La₃O₇Ta (C222₁)
functional: SevenNet-l3i5 (machine-learned potential)
unit cell volume: 684.0 Å³
number of formula units Z: 4
volume per atom: 15.55 Å³

F₂OTh (P6₃/mmc)
functional: r2SCAN
unit cell volume: 104.0 Å³
number of formula units Z: 2

Pt₂SbY (P6₃/mmc)
functional: PET-OMat-S (machine-learned potential)
unit cell volume (8 atoms): 165.0 Å³
volume per atom: 20.62 Å³

rock-salt InN
functional: PBEsol
unit cell volume (Z = 4): 102.6 Å³
volume per atom: 12.83 Å³

AgLa (Pm3̄m)
functional: MS2
unit-cell volume (Z = 1): 54.22 Å³

L12 Fe₃Ga
functional: HSE06
unit-cell volume: 50.84 Å³
number of formula units Z: 1
volume per atom: 12.71 Å³

Cu₂Mg₄Zn (R3̄m)
functional: PET-OMAD-S (machine-learned potential)
unit-cell volume (hexagonal axes, Z = 3): 363.8 Å³

BaFN₃ (P6₃/mmc)
functional: PBEsol
unit cell volume: 190.9 Å³
number of formula units Z: 2

PbS₂Sr (P4/mmm)
functional: MS1
cell volume V (Z = 1): 109.4 Å³

O₂Ti (Ibam)
functional: r2SCAN-L
remark: doubtful: it relaxed to a cell whose proportions differ from the given one's by over 8%
volume of the conventional unit cell: 612.1 Å³
number of atoms in the cell: 36
volume per atom: 17.00 Å³

Nb₂O₆Sn (C2/c)
functional: PET-OMAD-S (machine-learned potential)
unit cell volume: 463.3 Å³
number of formula units Z: 4
volume per atom: 12.87 Å³

Al₃C₃Ga (Pm)
functional: PBEsol
remark: doubtful: it relaxed to a cell whose proportions differ from the given one's by over 8%
volume of the unit cell (14 atoms): 163.2 Å³

Se₄SiTl₂Zn (I4̄2m)
functional: r2SCAN+rVV10
unit cell volume: 407.5 Å³
number of atoms in the cell: 16

AuMoZr₂ (P4/mmm)
functional: r2SCAN
volume of the unit cell: 76.80 Å³
number of atoms in the cell: 4

InGa2BP4 (Amm2)
functional: GFN1-xTB (tight binding)
cell volume (Z = 2): 330.2 Å³

Bi₂SnSr₂ (Immm)
functional: PBEsol
volume of the unit cell (Z = 2): 335.6 Å³
volume per atom: 33.56 Å³

AlCdGaSe₄ (I4̄)
functional: PBEsol+D3
conventional cell volume: 342.3 Å³
number of formula units Z: 2
volume per atom: 24.45 Å³

Mg₅S₂Se₃ (I4̄m2)
functional: PET-OMat-S (machine-learned potential)
conventional cell volume: 507.1 Å³
number of formula units Z: 2
volume per atom: 25.36 Å³

Al₃AsGa₃P₅ (P3m1)
functional: GFN1-xTB (tight binding)
cell volume (12 atoms): 264.5 Å³

MoW3S7Te (P3m1)
functional: GFN1-xTB (tight binding)
remark: doubtful: it relaxed to a cell whose proportions differ from the given one's by over 8%
unit cell volume: 208.4 Å³
number of formula units Z: 1
volume per atom: 17.37 Å³

GaO₂Tl (P4mm)
functional: rev-vdW-DF2
unit cell volume (Z = 1): 72.96 Å³

BaGe₂Li₂Mg₂ (R3̄m)
functional: rev-vdW-DF2
volume of the conventional unit cell (hexagonal axes): 475.0 Å³
number of atoms in the cell: 21

MnO₈Sn₂Sr₂ (C2/m)
functional: r2SCAN+U
volume of the conventional unit cell (26 atoms): 363.7 Å³

NbO₈TiZr₂ (C222)
functional: PBEsol
unit-cell volume: 316.5 Å³
number of atoms in the cell: 24